DFT results

r2SCAN+rVV10 predicts that Y5Se6 [C2/m, #12] has a daylight through a 10 nm film of 89 %, a width of hyperbolic range of 0.00 eV and a mean interband ε2 from 800 to 2500 nm of 7.7.